Computed values

HoCr2Si2 in I4/mmm by r2SCAN → 5d-projected local density of states at the Fermi level per eV per holmium atom 0.41, 3d-projected local density of states at the Fermi level per eV per chromium atom 0.57, 3p-projected local density of states at the Fermi level per eV per silicon atom 0.19
YHg3 in P6_3/mmc by r2SCAN → plasma frequency along the a axis 5.2 eV, ħω_p,c 5.1 eV